Simulation summary

According to DFT (r2SCAN), Sr3Si8P14 in P21/c, No. 14 has a B0 of 56 GPa. At the DFT (r2SCAN) level, BiInF6 in R-3, No. 148 shows a B0 of 11 GPa. At the MACE-MPA-0 (machine-learned potential) level, NaSbTe2 in C2/c shows a B0 of 15 GPa. At the r2SCAN+rVV10 level, chalcopyrite MgSiAs2 in I-42d, No. 122 shows a B0 of 67 GPa. According to DFT (PBEsol), LaInF6 in Fm-3m has a B0 of 75 GPa. According to r2SCAN+rVV10, C6H22N4O16P4Zn4 in P-1, No. 2 has a B0 of 47 GPa. According to DFT (PBEsol), Nb5Mo3 in P4/mmm, No. 123 has a B0 of 218 GPa. According to r2SCAN+rVV10, C10H18CaCl2N2O4 in P21/c has a B0 of 22 GPa.